Simulation summary

Formula, Symmetry, Theory, Unsigned quadrupole coupling constant (QCC) of Zn [MHz], Maximum zinc nuclear quadrupole resonance (NQR) frequency [MHz]
LaYCuZn, #99, DFT-r2SCAN, 2.89, 0.868